Computed values

[r2SCAN meta-GGA] SrLaIn (Pnma): magnetic moment = 0.00 μB/formula unit
[r2SCAN meta-GGA] Ni5Pd (Cmmm): magnetic moment = 4.15 μB/formula unit
[PBEsol+SOC] ZrFeZn5 (P4/mmm) (remark: another spin order may be lower): magnetic moment = 2.08 μB/formula unit
[r2SCAN meta-GGA] NiCo3Sn6Te6 (P1) (remark: the magnetic order is undecided): magnetic moment = 0.52 μB/formula unit
[r2SCAN meta-GGA] La2Ru2Sn (P4/mbm): magnetic moment = 0.00 μB/formula unit
[PBE0] monoclinic ZrO2 (P21/c): magnetic moment = 0.00 μB/formula unit
[r2SCAN+D4] Co3Te4I2 (P-3m1): magnetic moment = 0.00 μB/formula unit
[r2SCAN meta-GGA] Cr4GaGeC2 (P-6m2): magnetic moment = 0.29 μB/formula unit
[r2SCAN+rVV10] Rb2TaBr6 (Fm-3m): magnetic moment = 1.00 μB/formula unit
[r2SCAN meta-GGA] Ba3Al4 (Immm): magnetic moment = 0.71 μB/formula unit
[r2SCAN meta-GGA] SrReO4 (I4_1/a): magnetic moment = 0.00 μB/formula unit
[DFT (PBE)] CsNi5InSe2 (P4/mmm): magnetic moment = 0.00 μB/formula unit
[r2SCAN meta-GGA] UReC2 (Pnma): magnetic moment = 1.13 μB/formula unit
[rVV10] ReSbBr (P-6m2) (remark: another spin order may be lower): magnetic moment = 0.55 μB/formula unit
[r2SCAN+U] PtTi11O24 (Pmm2): magnetic moment = 0.00 μB/formula unit
[r2SCAN meta-GGA] Rb2CrTe3O12 (R-3m): magnetic moment = 0.00 μB/formula unit
[r2SCAN meta-GGA] Ca5Sn3 (I4/mcm): magnetic moment = 0.00 μB/formula unit
[r2SCAN+rVV10] Nb4SiTe4 (P4/mcc): magnetic moment = 0.00 μB/formula unit
[r2SCAN meta-GGA] ZrMn6Si6 (P6/mmm): magnetic moment = 0.00 μB/formula unit
[r2SCAN meta-GGA] KLa2CuTeS3 (R3m): magnetic moment = 0.00 μB/formula unit
[v2-sregTM] FePd2O6 (P-31m) (remark: other calculations of this phase find no net moment): magnetic moment = 2.00 μB/formula unit
[r2SCAN meta-GGA] VPd3Pt (Cmcm): magnetic moment = 0.00 μB/formula unit
[r2SCAN+rVV10] PtSbSe (P2_13): magnetic moment = 0.00 μB/formula unit
[r2SCAN meta-GGA] ZrFe5P3 (Pnma): magnetic moment = 0.00 μB/formula unit
[r2SCAN+rVV10] CaAlTaO5 (C2/c): magnetic moment = 0.00 μB/formula unit
[r2SCAN meta-GGA] RbNa2NiF5 (P4/mbm) (remark: another spin order may be lower): magnetic moment = 2.00 μB/formula unit
[r2SCAN+rVV10] PtI4 (platinic iodide) (Fdd2) (remark: the magnetic order is undecided): magnetic moment = 0.37 μB/formula unit
[HSE06+D3] gamma-PdCl2 (P21/c): magnetic moment = 0.00 μB/formula unit
[r2SCAN meta-GGA] Mn2Ni4Au2N (I4/mmm) (remark: not the ground state): magnetic moment = 8.96 μB/formula unit
[r2SCAN0] Ca16CoSi7O32 (P1) (remark: the magnetic order is undecided): magnetic moment = 5.00 μB/formula unit
[r2SCAN+rVV10] CoI2 (P42/nmc): magnetic moment = 0.00 μB/formula unit
[r2SCAN meta-GGA] MoTiS4 (P-4m2) (remark: another spin order may be lower): magnetic moment = 2.00 μB/formula unit